Calculated properties

Within r²SCAN shifted to the HSE06 gap with spin–orbit coupling, monoclinic SrAgBiTe$_3$ in #11 is found to have a long-wavelength refractive index of 3.68, an optical permittivity ε$_{opt}$ of 13.5, a refractive index at 589 nm of 4.28, a birefringence in the long-wavelength limit of 0.254, a Δn at 589 nm of 0.783 and a direct absorption edge (α = 1 μm⁻¹) of 0.94 eV. Within r²SCAN shifted to the HSE06 gap, Sr2Zn(BO3)2 in C2/m is found to have a long-wavelength refractive index of 1.75, an optical permittivity ε$_{opt}$ of 3.06, a refractive index at 589 nm of 1.77, a birefringence in the long-wavelength limit of 0.062, a Δn at 589 nm of 0.064 and an Abbe number (ν$_d$) of 65. tetragonal MgIn$_2$SnAs$_4$ in #121 was studied in r²SCAN+rVV10 shifted to the HSE06 gap, where its long-wavelength refractive index equals 3.24, its optical permittivity ε$_{opt}$ equals 10.5, its refractive index at 589 nm equals 3.81, its birefringence in the long-wavelength limit equals 0.020, its Δn at 589 nm equals 0.053 and its direct absorption edge (α = 1 μm⁻¹) equals 0.99 eV. monoclinic Na3YCl6 in P21/c was studied in r²SCAN+rVV10 shifted to the HSE06 gap, where its long-wavelength refractive index equals 1.67, its optical permittivity ε$_{opt}$ equals 2.79, its refractive index at 589 nm equals 1.69, its birefringence in the long-wavelength limit equals 0.007, its Δn at 589 nm equals 0.008 and its Abbe number (ν$_d$) equals 43. monoclinic Zn$_2$Cr$_2$O$_7$ in #8 was studied in r²SCAN+U shifted to the HSE06 gap, where its long-wavelength refractive index equals 2.28, its optical permittivity ε$_{opt}$ equals 5.18, its refractive index at 589 nm equals 2.52, its birefringence in the long-wavelength limit equals 0.043, its Δn at 589 nm equals 0.215 and its direct absorption edge (α = 1 μm⁻¹) equals 2.20 eV. Within r²SCAN shifted to the HSE06 gap, hexagonal BaH$_2$ in #194 is found to have a long-wavelength refractive index of 2.07, an optical permittivity ε$_{opt}$ of 4.29, a refractive index at 589 nm of 2.17, a birefringence in the long-wavelength limit of 0.079, a Δn at 589 nm of 0.099 and an Abbe number (ν$_d$) of 14. Within r²SCAN shifted to the HSE06 gap with spin–orbit coupling, NaTlAg2Te2 in P-3m1 is found to have a long-wavelength refractive index of 3.25, an optical permittivity ε$_{opt}$ of 10.6, a refractive index at 589 nm of 3.63, a birefringence in the long-wavelength limit of 0.497, a Δn at 589 nm of 0.254 and a direct absorption edge (α = 1 μm⁻¹) of 0.85 eV. monoclinic C$_6$H$_4$Ag$_2$AsNO$_6$ in #4 was studied in r²SCAN+rVV10 shifted to the HSE06 gap, where its long-wavelength refractive index equals 1.92, its optical permittivity ε$_{opt}$ equals 3.67, its refractive index at 589 nm equals 2.01, its birefringence in the long-wavelength limit equals 0.113, its Δn at 589 nm equals 0.117 and its direct absorption edge (α = 1 μm⁻¹) equals 2.50 eV. Within r²SCAN shifted to the HSE06 gap, cubic Ba$_2$SrUO$_6$ in #225 is found to have a long-wavelength refractive index of 1.92, an optical permittivity ε$_{opt}$ of 3.67, a refractive index at 589 nm of 1.95, an Abbe number (ν$_d$) of 38, a direct absorption edge (α = 1 μm⁻¹) of 4.99 eV and a theoretical absorption onset energy minus bandgap of 0.76 eV. Within r²SCAN+rVV10 shifted to the HSE06 gap, monoclinic C$_{13}$H$_8$N$_4$S$_4$ in #15 is found to have a long-wavelength refractive index of 1.95, an optical permittivity ε$_{opt}$ of 3.79, a refractive index at 589 nm of 2.05, a birefringence in the long-wavelength limit of 0.466, a Δn at 589 nm of 0.610 and an Abbe number (ν$_d$) of 11. trigonal Bi$_2$TeSeCl$_2$ in #156 was studied in r²SCAN shifted to the HSE06 gap with spin–orbit coupling, where its long-wavelength refractive index equals 3.13, its optical permittivity ε$_{opt}$ equals 9.82, its refractive index at 589 nm equals 3.51, its birefringence in the long-wavelength limit equals 0.526, its Δn at 589 nm equals 0.617 and its direct absorption edge (α = 1 μm⁻¹) equals 0.84 eV. cubic Sr$_2$LuUO$_6$ in #225 was studied in r²SCAN+U shifted to the HSE06 gap, where its long-wavelength refractive index equals 1.98, its optical permittivity ε$_{opt}$ equals 3.91, its refractive index at 589 nm equals 2.02, its Abbe number (ν$_d$) equals 32, its direct absorption edge (α = 1 μm⁻¹) equals 5.02 eV and its theoretical absorption onset energy minus bandgap equals 1.28 eV. Within r²SCAN+rVV10 shifted to the HSE06 gap, rhombohedral Pb$_2$LaUS$_6$ in #146 is found to have a long-wavelength refractive index of 2.68, an optical permittivity ε$_{opt}$ of 7.18, a refractive index at 589 nm of 2.98, a birefringence in the long-wavelength limit of 0.091, a Δn at 589 nm of 0.140 and a direct absorption edge (α = 1 μm⁻¹) of 2.28 eV. triclinic C$_{20}$H$_{18}$CdN$_8$O$_{10}$ in #2 was studied in r²SCAN+rVV10 shifted to the HSE06 gap, where its long-wavelength refractive index equals 1.81, its optical permittivity ε$_{opt}$ equals 3.27, its refractive index at 589 nm equals 1.96, its birefringence in the long-wavelength limit equals 0.569, its Δn at 589 nm equals 0.867 and its direct absorption edge (α = 1 μm⁻¹) equals 2.53 eV. monoclinic LiFeGe$_2$O$_6$ in #15 was studied in r²SCAN+U shifted to the HSE06 gap, where its long-wavelength refractive index equals 1.88, its optical permittivity ε$_{opt}$ equals 3.52, its refractive index at 589 nm equals 1.92, its birefringence in the long-wavelength limit equals 0.021, its Δn at 589 nm equals 0.025 and its Abbe number (ν$_d$) equals 28. Within r²SCAN shifted to the HSE06 gap, orthorhombic PdAs$_2$O$_6$ in #53 is found to have a long-wavelength refractive index of 1.83, an optical permittivity ε$_{opt}$ of 3.36, a refractive index at 589 nm of 1.87, a birefringence in the long-wavelength limit of 0.111, a Δn at 589 nm of 0.127 and an Abbe number (ν$_d$) of 31. Within r²SCAN+rVV10 shifted to the HSE06 gap, ZnSO4·4H2O in P21/c is found to have a long-wavelength refractive index of 1.55, an optical permittivity ε$_{opt}$ of 2.40, a refractive index at 589 nm of 1.56, a birefringence in the long-wavelength limit of 0.018, a Δn at 589 nm of 0.018 and an Abbe number (ν$_d$) of 85. CsCuInBr6 in P1 was studied in r²SCAN+rVV10 shifted to the HSE06 gap, where its long-wavelength refractive index equals 2.02, its optical permittivity ε$_{opt}$ equals 4.10, its refractive index at 589 nm equals 2.15, its birefringence in the long-wavelength limit equals 0.198, its Δn at 589 nm equals 0.663 and its direct absorption edge (α = 1 μm⁻¹) equals 1.98 eV. tetragonal NaCa$_2$AsO in #123 was studied in r²SCAN shifted to the HSE06 gap, where its long-wavelength refractive index equals 2.49, its optical permittivity ε$_{opt}$ equals 6.21, its refractive index at 589 nm equals 2.80, its birefringence in the long-wavelength limit equals 0.179, its Δn at 589 nm equals 0.268 and its direct absorption edge (α = 1 μm⁻¹) equals 1.72 eV. trigonal CsKSiF$_6$ in #149 was studied in r²SCAN shifted to the HSE06 gap, where its long-wavelength refractive index equals 1.35, its optical permittivity ε$_{opt}$ equals 1.81, its refractive index at 589 nm equals 1.35, its birefringence in the long-wavelength limit equals 0.005, its Δn at 589 nm equals 0.005 and its Abbe number (ν$_d$) equals 110. Within r²SCAN+U shifted to the HSE06 gap, monoclinic VMoO$_5$ in #8 is found to have a long-wavelength refractive index of 2.43, an optical permittivity ε$_{opt}$ of 5.90, a refractive index at 589 nm of 2.74, a birefringence in the long-wavelength limit of 0.297, a Δn at 589 nm of 0.625 and a direct absorption edge (α = 1 μm⁻¹) of 2.46 eV. Within r²SCAN shifted to the HSE06 gap, cubic Ra$_2$CmOsO$_6$ in #225 is found to have a long-wavelength refractive index of 2.28, an optical permittivity ε$_{opt}$ of 5.19, a refractive index at 589 nm of 2.44, a direct absorption edge (α = 1 μm⁻¹) of 2.54 eV, a theoretical absorption onset energy minus bandgap of 0.78 eV and a direct absorption edge (α = 10 μm⁻¹) of 2.68 eV. orthorhombic LiCuUS$_3$ in #63 was studied in r²SCAN shifted to the HSE06 gap, where its long-wavelength refractive index equals 2.48, its optical permittivity ε$_{opt}$ equals 6.17, its refractive index at 589 nm equals 2.70, its birefringence in the long-wavelength limit equals 0.304, its Δn at 589 nm equals 0.443 and its direct absorption edge (α = 1 μm⁻¹) equals 2.49 eV. hexagonal LaPuH$_2$Cl$_4$ in #187 was studied in r²SCAN+rVV10 shifted to the HSE06 gap, where its long-wavelength refractive index equals 1.86, its optical permittivity ε$_{opt}$ equals 3.47, its refractive index at 589 nm equals 1.89, its birefringence in the long-wavelength limit equals 0.110, its Δn at 589 nm equals 0.121 and its Abbe number (ν$_d$) equals 42.